DFT results

When RhSF [C2/m, No. 12] is calculated with r²SCAN, the total magnetization per formula unit is 0.00 μ_B.

We ran r²SCAN+rVV10 on Ba2OsH6 [Fm-3m] and found that its total spin moment is 0.00 μB/formula unit.